First-principles data

A neutral vacant Ta site (6-fold site) in Ta2W2S7Te (P1) (24 atoms/cell) was studied in r2SCAN+D3(BJ), where its mean outward displacement of first-shell atoms from the defect site equals 0.038 Å and its largest host-atom relaxation distance equals 0.395 Å.